We ran AMSET without the carriers' screening of phonons (r2SCAN's bands fitted to HSE06's, with spin-orbit coupling) on KSbSn (space group P63mc) and found that its AMSET hole drift mobility at T = 600 K is 74 cm²/Vs, its (S²σ)_max for hole doping (AMSET, T = 600 K) is 11.9 μW/(cm K²), its thermoelectric power from AMSET for 10¹⁹ holes/cm³ at 600 K is 294 μV K⁻¹, its p-type zT_max at 600 K for an assumed κ_lat is 0.49, its hole mobility μ_h at 600 K along the second-highest-mobility axis (AMSET) is 24 cm²/Vs and its polar optical phonon scattering rate of holes in the pure crystal at 600 K is 63.8 per ps.

When Rb2S3Sn2 (space group I213) is calculated with AMSET without the carriers' screening of phonons (r2SCAN's bands fitted to HSE06's, with spin-orbit coupling), the AMSET hole drift mobility at T = 600 K is 18 cm²/Vs, the (S²σ)_max for hole doping (AMSET, T = 600 K) is 2.6 μW/(cm K²), the thermoelectric power from AMSET for 10¹⁹ holes/cm³ at 600 K is 275 μV K⁻¹, the p-type zT_max at 600 K for an assumed κ_lat is 0.14, the hole mobility μ_h at 600 K along the second-highest-mobility axis (AMSET) is 18 cm²/Vs and the polar optical phonon scattering rate of holes in the pure crystal at 600 K is 169.9 per ps.